At the PET-OMat-S+D3(BJ) (machine-learned potential) level, ordered Cs1.5K0.5Ag2TiTe4 in No. 38 shows a unit cell volume (36 atoms) of 1214 Å³.